Computed values

When UTiO5 [Pbcm] is calculated with r2SCAN+rVV10, the unit-cell volume is 370.2 Å³ and the number of atoms in the cell is 28.

We ran rVV10 on HfSn2Se6 [R-3, No. 148] and found that its volume of the unit cell (hexagonal axes) is 727.3 Å³ and its number of formula units Z is 3.

When Li2FeP2O7 [P21] is calculated with r2SCAN+U, the unit cell volume is 277.4 Å³ and the number of formula units Z is 2.

When HfPtS4 [P2/m] is calculated with PBE+D3(BJ), the volume of the unit cell (6 atoms) is 119.0 Å³ and the volume per atom is 19.84 Å³.

We ran r2SCAN+SOC on Al2PAs [P3m1, No. 156] and found that its volume of the conventional unit cell is 260.3 Å³ and its number of formula units Z is 3.

When Ba2Ta2O7 [Imma, No. 74] is calculated with DFT (r2SCAN), the volume of the unit cell (44 atoms) is 652.1 Å³ and the volume per atom is 14.82 Å³.

When SnGeTiO6 [P312, No. 149] is calculated with rigid-ion Morse (force field), the volume of the unit cell (9 atoms) is 95.36 Å³.

When Fe5Co3Ni6 [Cm, No. 8] is calculated with PET-OMat-S (machine-learned potential), the unit cell volume (28 atoms) is 311.3 Å³ and the volume per atom is 11.12 Å³.

When TlAsSe2 [P2_1/c, No. 14] is calculated with revPBE (remark: it relaxed far from the starting structure), the cell volume V is 2728 Å³, the number of formula units Z is 16 and the volume per atom is 42.63 Å³.

We ran DFT (r2SCAN) on RuSbAs [P2_12_12_1, No. 19] and found that its cell volume V is 229.1 Å³ and its number of atoms in the cell is 12.

We ran DFT-PBE on CdAg [Pm-3m] and found that its volume of the unit cell (Z = 1) is 38.88 Å³.

We ran r2SCAN+U+rVV10 on ZnInI4Br [R3, No. 146] and found that its cell volume (hexagonal axes) is 973.8 Å³ and its number of atoms in the cell is 21.

We ran OFR2 on Sr2PtCoSi2 [P-4m2, No. 115] and found that its cell volume is 138.6 Å³, its number of formula units Z is 1 and its volume per atom is 23.11 Å³.

When CaCu3Ga4 [P4/mmm, No. 123] is calculated with DFT (r2SCAN), the unit cell volume is 134.6 Å³ and the number of atoms in the cell is 8.

When Au2AgGe [P-6m2, No. 187] is calculated with PBE+D3(BJ), the cell volume V is 78.73 Å³, the number of atoms in the cell is 4 and the volume per atom is 19.68 Å³.

We ran DFT (r2SCAN) on RbYTe2 [R-3m, No. 166] and found that its unit cell volume (hexagonal axes, 12 atoms) is 451.7 Å³.